SnCuPd2 (space group Pmmm), at 4 GPa / PET-OMat-S (machine-learned potential) / H − H(P4/mmm) 21.42 meV/atom